HfNi2Si2 (Fmmm) / HSE06 / unit-cell volume (Z = 4) 267.3 Å³
SiCl4 (No. 217) / HSE06+D3 (remark: doubtful: two programs disagree under rev-vdW-DF2) / unit cell volume 365.7 Å³ / number of formula units Z 2 / volume per atom 36.57 Å³
WSe3 (No. 63) / r2SCAN+rVV10 / volume of the conventional unit cell 392.6 Å³ / number of formula units Z 4
Pb3P4 (No. 215) / PBEsol / volume of the conventional unit cell 179.9 Å³ / number of formula units Z 1
CaInIrO6 (No. 163) / r2SCAN / conventional cell volume 240.7 Å³ / number of formula units Z 2
ZrPdAg (No. 107) / HSE06 / cell volume V 107.8 Å³ / number of atoms in the cell 6
Be2Zn3SSe4 (No. 160) / PBEsol / unit cell volume (hexagonal axes) 585.8 Å³ / number of formula units Z 3
MnSn (P6/mmm) / LDA / unit cell volume (6 atoms) 104.0 Å³
Sc4InGa (No. 187) / LDA / unit cell volume 121.6 Å³ / number of formula units Z 1
TiMo3 (Immm) / r2SCAN / unit cell volume (8 atoms) 125.3 Å³
SrCuAs (No. 194) / HSE06 / cell volume (Z = 2) 135.3 Å³ / volume per atom 22.55 Å³
UCo2B2 (No. 139) / r2SCAN / unit-cell volume (Z = 2) 115.1 Å³
Mg3Sb2 (P-3m1) / PBE / volume of the conventional unit cell 132.2 Å³ / number of formula units Z 1
Ga3BSb4 (No. 115) / r2SCAN / unit cell volume (Z = 1) 207.4 Å³
Sc4CS3 (I4/mmm) / SevenNet-l3i5 (machine-learned potential) / unit-cell volume (16 atoms) 266.7 Å³
Ti3Ta3Al2C4 (P-3m1) / TM / cell volume V (12 atoms) 154.3 Å³ / volume per atom 12.86 Å³